{"formula": "BaSrO2", "sg": "P4/mmm", "case": "electrons", "xc": "r2SCAN + SOC", "Seebeck coefficient at 900 K (doping 1e+18 per cm³) [μV/K]": -659, "Seebeck coefficient at 900 K (doping 1e+19 per cm³) [μV/K]": -461, "Seebeck coefficient at 900 K (doping 1e+20 per cm³) [μV/K]": -267, "Seebeck coefficient at 900 K (doping 1e+21 per cm³) [μV/K]": -101}
{"formula": "BKO2", "sg": "R-3c", "case": "n-type carriers", "xc": "r2SCAN + SOC", "Seebeck coefficient at 900 K (doping 1e+18 per cm³) [μV/K]": -570, "Seebeck coefficient at 900 K (doping 1e+19 per cm³) [μV/K]": -373, "Seebeck coefficient at 900 K (doping 1e+20 per cm³) [μV/K]": -186}
{"formula": "LaAl3O6 (lanthanum aluminum oxide)", "sg": "C2/c", "case": "mobile holes (h⁺)", "xc": "r2SCAN + SOC", "Seebeck coefficient at 900 K (doping 1e+18 per cm³) [μV/K]": 789, "Seebeck coefficient at 900 K (doping 1e+19 per cm³) [μV/K]": 591, "Seebeck coefficient at 900 K (doping 1e+20 per cm³) [μV/K]": 393, "Seebeck coefficient at 900 K (doping 1e+21 per cm³) [μV/K]": 199}
{"formula": "CaBiO3", "sg": "R3", "case": "electrons", "xc": "HSE06 + SOC", "remark": "The electrons are so heavy that they may hop rather than move in bands, which the calculation assumes", "Seebeck coefficient at 900 K (doping 1e+18 per cm³) [μV/K]": -823, "Seebeck coefficient at 900 K (doping 1e+19 per cm³) [μV/K]": -625, "Seebeck coefficient at 900 K (doping 1e+20 per cm³) [μV/K]": -426, "Seebeck coefficient at 900 K (doping 1e+21 per cm³) [μV/K]": -224}